First-principles data

| Compound | Space group | Functional | Remark | Result |
|---|---|---|---|---|
| Ba1 P1 Pt1 | P-6m2 | r2SCAN | - | unit-cell volume (Z = 1) 72.72 Å³ |
| Br3 Cs1 Pb1 | Cmcm | PET-OMAD-S (machine-learned potential) | - | cell volume 742.7 Å³; number of formula units Z 4 |
| Ir3 Li3 Si2 Sn1 Ti3 | Imm2 | r2SCAN | - | volume of the unit cell (24 atoms) 334.8 Å³ |
| MnRu2Ge | Fm-3m | PBEsol | not the ground state | volume of the unit cell 208.4 Å³; number of formula units Z 4; volume per atom 13.02 Å³ |